Q: What does r2SCAN+SOC give for As2Er2Ni (space group P6_3/mmc) (remark: The undoped crystal's own electrons and holes change the coefficient by 10 μV/K or more up to 10²¹ per cm³ at 300 K, up to 10²¹ at 600 K and up to 10²¹ at 900 K, and the second set's often at heavier doping and lower temperature too. Those values, of which some even have their sign reversed, hang on the overlap, and on giving electrons and holes the same relaxation time. r2SCAN can close a real gap. In the DFT code and without spin-orbit coupling, HSE06 gives these bands no gap)?
A: The σ_a/τ (undoped, 300 K) is 100 ×10¹⁸ per Ω m s, the σ_a/τ (undoped, 600 K) is 110 ×10¹⁸ per Ω m s, the σ_a/τ (undoped, 900 K) is 120 ×10¹⁸ per Ω m s, the c-axis electrical conductivity per relaxation time σ/τ of the undoped material at 300 K is 58 ×10¹⁸ per Ω m s, the c-axis electrical conductivity per relaxation time σ/τ of the undoped material at 600 K is 56 ×10¹⁸ per Ω m s and the c-axis electrical conductivity per relaxation time σ/τ of the undoped material at 900 K is 54 ×10¹⁸ per Ω m s.

Q: What does r2SCAN+rVV10 with HSE06 band edges give for a magnesium substitutional on aluminum in Al2Cu2STe3 (space group C2)?
A: The trap level E_t − E_v (0/−1) is 0.06 eV and the trap depth E_c − E_t (0/−1) is 2.00 eV.

Task: estimate the r2SCAN+rVV10 result for C11H16N2O3 (space group P-1).
Answer: m_e* at 4° from a 40 m_e

Task: estimate the r2SCAN meta-GGA result for K2O4RbTc (space group I-42m).
Answer: valence-band separation E_v1 − E_v2 2.46 eV